DFT results

With r2SCAN+U, we obtain for K2Co(H2P2O7)2·2H2O (space group P-1) an energy above the convex hull of 0.0 meV atom⁻¹ and a density of 2.44 g/cm³.
With r2SCAN, we obtain for Cu3Ag (space group C2/m) an unscreened intraband plasma energy of 7.94 eV, a minimum unscreened plasma energy over polarizations of 7.80 eV, a plasmonic FOM (−Re ε/Im ε) at 633 nm of 1.5, a solar absorptance at zero transmittance of 19 %, a visible transmittance T_vis at a film thickness of 10 nm of 41 % and a spectral extent of optical hyperbolicity of 0.00 eV.